compound & symmetry & method & remark & result \\
\hline
(NH$_3$OH)$_2$TiF$_6$·2H$_2$O & P2$_1$/c & r²SCAN+U+rVV10 & - & unit cell volume 413.0 Å³; number of atoms in the cell 50; volume per atom 8.260 Å³ \\
MnIr$_3$ & P6$_3$/mmc & DFT (PBEsol) & not the ground state & conventional cell volume (Z = 2) 106.7 Å³ \\
PdPt3Zn4 & P4/mmm & r²SCAN+D3(BJ)-ATM+SOC & - & unit cell volume (Z = 1) 111.8 Å³ \\
CS$_2$ & Pa-3 & rVV10 & - & volume of the unit cell (Z = 4) 189.0 Å³ \\
RuCoPtSi$_6$ & Imm2 & DFT (PBEsol) & - & unit cell volume 255.9 Å³; number of formula units Z 2 \\
Cu$_2$VO$_5$ & Pnma & r2SCAN meta-GGA & - & conventional cell volume (32 atoms) 377.9 Å³; volume per atom 11.81 Å³ \\
BiCoGeO5 & P21/c & r²SCAN+U+rVV10 & - & cell volume V (32 atoms) 370.6 Å³ \\
V$_2$MoTe$_6$ & C2/m & rVV10 & - & volume of the conventional unit cell 470.9 Å³; number of atoms in the cell 18 \\